Calculated properties

Compound  Space group  System  Functional  Remark  Result
K3Sm2ErSe6  C2/m  -  r2SCAN+rVV10  -  E(VB) − E(VB−1) 0.00 eV
NiAl2O4  #141  vanadium on the aluminum site, site fraction 1/8  LDA  doubtful: it includes the strain energy of another functional's geometry  substitution energy 1.60 eV
Ce2Ni5C3  P4/mbm  -  r²SCAN  -  elastic stiffness C11 289 GPa; elastic stiffness C12 145 GPa; elastic stiffness C13 82.0 GPa; elastic stiffness C33 205 GPa; elastic stiffness C44 33.6 GPa; elastic stiffness C66 70.7 GPa
Mg3ZnO4  #123  lithium on the magnesium site (Li_Mg), Wyckoff position 2h (0.5, 0.5, 0.25)  r2SCAN with HSE06 band edges  further charges may be stable  (0/1-) defect level above the top of the valence band 0.47 eV; (0/1-) defect level below the bottom of the conduction band 4.05 eV
Ir4As3  #62  -  r²SCAN  -  ΔHf -0.08 eV atom⁻¹
NaZnSO4F  #15  -  HSE06  without LO-TO splitting  highest-frequency Γ mode without LO–TO splitting 1173 1/cm
ScCoPtAl  #216  -  r²SCAN  -  bulk modulus K 151 GPa
MgCr(CO3)2  P-1  -  r2SCAN+U+rVV10  -  mean atomic volume 12.1 Å³/atom
Sc3Ni4Ge2Si2  #71  -  r²SCAN  -  elastic stiffness C44 88.4 GPa; elastic stiffness C55 88.6 GPa; elastic stiffness C66 108 GPa
K3LuF6  #12  -  r²SCAN  -  electron mass in a direction 9° away from the perpendicular to the b–c plane 0.57 m0; electron effective mass along b 0.58 m0; me* at 9° from c 0.61 m0
Mg3IrAg2In3  #189  -  r²SCAN  -  worst-axis resistivity scaling figure of merit ρ0 × λ 25.8 ×10⁻¹⁶ Ω m²
OsSbTe  #14  -  r²SCAN  -  avg. on-site spring constant k of Os 286 N/m; avg. on-site spring constant k of Sb 185 N/m; avg. on-site spring constant k of Te 228 N/m
Nb2RhCu  #123  -  r²SCAN  -  Vzz(Cu) -0.90 ×10²¹ V/m²; ηQ(Cu) 0.00; magnitude of CQ(Cu) 4.79 MHz; highest Cu NQR frequency 2.39 MHz
SrCaTi2O6  #44  -  HSE06  -  ΔHf -3.27 eV atom⁻¹
K6TeO6  R-3  -  r²SCAN  -  convex hull distance ΔE_hull 7 meV atom⁻¹; E_coh per atom 3.40 eV atom⁻¹; ρ 3.30 g cm⁻³; SOC-corrected formation energy -1.517 eV atom⁻¹
alpha-Ti  -  nonmagnetic calculation  r²SCAN  -  ΔHf 0.02 eV atom⁻¹